Calculated properties

With r2SCAN meta-GGA, we obtain for melt-quenched amorphous Co₈₀Hf₇B₁₃ (remark: a learned potential made the glass) a dens. of 9.37 g/cm3.